r²SCAN gives orthorhombic MoPt2GeSi2 in Pmc21, no. 26 a Fermi-level density of states of 0.20 per eV per atom.
r²SCAN+rVV10 predicts that Ba2PdGa in R3m has a Fermi-level density of states of 0.73 per eV per atom.
r²SCAN gives rhombohedral Sr3Pt8Bi in R3m, no. 160 a Fermi-level density of states of 0.53 per eV per atom.
r²SCAN predicts that tetragonal ordered Ti2Ga2.5Al0.5 in P4/m, no. 83 has a Fermi-level density of states of 0.52 per eV per atom.
r²SCAN predicts that monoclinic Co2VSe4 in C2/m, no. 12 has a Fermi-level density of states of 0.37 per eV per atom.
r²SCAN predicts that tetragonal Pd2ZnIn in P4/mmm, no. 123 has a Fermi-level density of states of 0.36 per eV per atom.
r²SCAN+rVV10 predicts that K3Tl2NpS6 in C2/m has a Fermi-level density of states of 0.43 per eV per atom.
r²SCAN gives NiAl3 in Cmcm a Fermi-level density of states of 0.29 per eV per atom.
r²SCAN predicts that monoclinic NaAmBO3 in C2/m, no. 12 has a Fermi-level density of states of 0.064 per eV per atom.
r²SCAN gives tetragonal CrMnFe2N in P4/mmm, no. 123 a Fermi-level density of states of 0.95 per eV per atom.
r²SCAN predicts that tetragonal BaPtGeSi2 in I4mm, no. 107 has a Fermi-level density of states of 0.32 per eV per atom.
r²SCAN gives ZrSi2-type LuGe2 a Fermi-level density of states of 0.37 per eV per atom.
r²SCAN predicts that orthorhombic TaMnSi in Pnma, no. 62 has a Fermi-level density of states of 0.25 per eV per atom.
r²SCAN gives tetragonal Mn3RhPt12 in P4/mmm, no. 123 a Fermi-level density of states of 0.84 per eV per atom.
r²SCAN predicts that triclinic Ni2PdSe4 in P-1, no. 2 has a Fermi-level density of states of 0.54 per eV per atom.
r²SCAN gives cubic Ca19Ag8N7 in Fm-3m, no. 225 a Fermi-level density of states of 0.55 per eV per atom.
r²SCAN predicts that tetragonal Sr2LaRh4Sn3 in P-4m2, no. 115 has a Fermi-level density of states of 0.48 per eV per atom.
r²SCAN predicts that monoclinic Zr2CuGa2 in C2/m, no. 12 has a Fermi-level density of states of 0.40 per eV per atom.
r²SCAN+rVV10 gives monoclinic Y6CN2 in C2/m, no. 12 a Fermi-level density of states of 0.47 per eV per atom.
r²SCAN predicts that cubic NbCr4Al in F-43m, no. 216 has a Fermi-level density of states of 0.42 per eV per atom.
r²SCAN gives tetragonal Li4RhPdTl2 in P-4m2, no. 115 a Fermi-level density of states of 0.39 per eV per atom.
r²SCAN gives orthorhombic CuHfSnS4 in Imma, no. 74 a Fermi-level density of states of 0.26 per eV per atom.
r²SCAN gives orthorhombic TiPTe in Immm, no. 71 a Fermi-level density of states of 0.096 per eV per atom.
r²SCAN predicts that rhombohedral CrPt2Sn4 in R-3m, no. 166 has a Fermi-level density of states of 0.34 per eV per atom.